Np(P2S6)2 [I41/a] by DFT-r2SCAN → magnetization 0.082 T
CaGaAs [Cmcm] by DFT-r2SCAN → lightness (L*) 69, CIELAB a* 0.00, CIELAB b* -6, C* value in CIELAB color space 6
La8Ge3PTe4 [R-3m] by r²SCAN+rVV10 → plasma frequency 2.33 eV, Fermi velocity vF (rms) 5.62 ×10⁵ m/s, ρλ 51.3 ×10⁻¹⁶ Ω m², min. plasma freq. 2.23 eV, highest plasma frequency ωp in any direction 2.37 eV, resistivity–mean free path product along the best axis 49.8 ×10⁻¹⁶ Ω m²
CaCr2O6 [C2/m] by r²SCAN+U → V/N 14.1 Å³ per atom
high-pressure clinoenstatite (MgSiO3), Ce_Mg, site 4e at 0 0.73 0.25, in the growth that favours it most by r²SCAN with HSE06 band edges → E_form at the VBM (q = +2) -4.58 eV, E_form at the VBM (q = +1) -2.50 eV, E_form at the VBM (q = 0) 3.93 eV, E_form at the VBM (q = -1) 9.48 eV, E_form at the VBM (q = -3) 22.13 eV
NaAlSiSe4 [I-4], on the lattice of AgAlSiSe4 by DFT-HSE06 → calculated minimum direct band gap 3.856 eV, harmonic average of the effective mass of holes over crystal directions 1.268 m0
Ca3SnF2 [Cmcm], at 1.5 GPa by DFT-PBEsol → V/N 21.7 Å³ per atom
La3Ni7Rh2 [R-3m] by DFT-r2SCAN → calculated bandgap energy 0.00 eV
AuCo5Sn6 [P-3m1] by PET-OMat-S (machine-learned potential) → formation energy per atom -0.06 eV per atom
HfZrV2Se8 [P2/m], at 1 GPa by r²SCAN+D3(BJ) → net magnetization 0.19 μ_B/atom
TlCuTeSe3 [Cmcm] by r²SCAN+rVV10 → absorptive part ε2 of the interband dielectric function averaged from 800 to 2500 nm 15
Sn5GeSi3C3 [Cm], +2% biaxial strain in the (010) plane by DFT-r2SCAN → unit-cell edge length a 6.805 Å, unit-cell edge length b 11.44 Å, unit cell dimension c 6.906 Å, ρ_calc 5.142 g/cc, mean NN distance 2.248 Å, minimum first-shell distance around Si 2.344 Å